VPd5Pt2 (Pbam) by r2SCAN meta-GGA -> magnetic moment per atom 0.09 μ_B/atom
SrCl2·2H2O (C2/c) by r2SCAN and r2SCAN+rVV10 -> high-frequency dielectric constant 2.72, vibrational part of the static dielectric constant 3.98, refractive index (RI) 1.65, optical birefringence 0.066, normal-incidence reflectance below the band gap 0.060, electronic polarisability 10.2 Å³ per formula unit; vs measured: refractive index = 1.594 (at 589 nm)
Sc(IO3)3 (R-3), conduction-band electrons by r2SCAN+SOC -> thermoelectric power at 900 K and a carrier density of 1e+18 cm⁻³ -786 uV/K, thermoelectric power at 900 K and a carrier density of 1e+19 cm⁻³ -587 uV/K, thermoelectric power at 900 K and a carrier density of 1e+20 cm⁻³ -388 uV/K, thermoelectric power at 900 K and a carrier density of 1e+21 cm⁻³ -188 uV/K
FrPtTeO6 (P312) by r2SCAN meta-GGA -> Weiss temperature 23 K
RbCrBr3 (P-1) by r2SCAN+U+rVV10 -> shortest Cr–Br distance 2.54 Å, shortest Rb–Br distance 3.45 Å
Rb2ZrF6 (P-3m1) by LAK -> E_f -3.77 eV atom⁻¹
Li3AgF4 (Pm-3m) by r2SCAN meta-GGA -> volumetric mass density 3.750 g/cm3, nearest-neighbor distance averaged over all atoms 2.246 Å, a-axis length 4.492 Å, average bond length from Li to its 6 closest atoms 2.246 Å, average bond length from Ag to its 6 closest atoms 2.246 Å
Ba3Au4Sn4 (Immm) by r2SCAN meta-GGA -> shortest Au–Sn distance 2.73 Å, shortest Ba–Au distance 3.63 Å, shortest Ba–Sn distance 3.64 Å
K3O4F (I4/mmm) by GGA-PBEsol -> elastic stiffness coefficient c33 52.82 GPa, elastic stiffness coefficient c44 6.11 GPa, isotropic Poisson ratio (VRH) 0.310, longitudinal acoustic velocity (polycrystalline average) 4.215 km s⁻¹, speed of sound (shear waves, polycrystal) 2.214 km s⁻¹, elastic Debye temperature θ_D 286.4 K
Ca2Ni3RhGe4 (P-4m2) by r2SCAN meta-GGA -> real part of the dielectric function at 633 nm -7.6, imaginary relative permittivity (2nk) at 633 nm 14
AgTaO3/Ba0.5Pb0.5Ti0.25Ge0.75O3 on PbTiO3(001) by a dielectric-dependent hybrid+SOC (remark: this method failed a lab check: barrier for electrons) -> band offset CBM(Ba0.5Pb0.5Ti0.25Ge0.75O3) − CBM(AgTaO3) -0.364 eV
inverse Heusler Fe2CoAl by r2SCAN meta-GGA -> bare plasma frequency ω_pl 6.36 eV, root-mean-square Fermi velocity 4.80 ×10⁵ m/s, interconnect figure of merit ρλ 7.73 ×10⁻¹⁶ Ω m², spin polarisation of the current 71 %
TlBiF4 (P4/mmm) by r2SCAN meta-GGA -> lowest Γ-point phonon frequency excluding acoustic modes (imaginary reported as negative) 43.76 cm^-1
Zr3Ni3Sb4 (I-43d), (110) surface, ISPIN = 1 by r2SCAN meta-GGA -> surface energy 1.34 J/m^2
zinc-blende AlAs, V_As–Be_Al complex by r2SCAN meta-GGA (remark: the host may rearrange around Be_Al–v_As(-2)) -> binding energy (positive if bound) for (Be_Al-V_As)²⁻ from Be_Al⁻ + V_As⁻ -0.14 eV
Zr3P (P4_2/n) by GGA-PBEsol -> E_f -0.95 eV atom⁻¹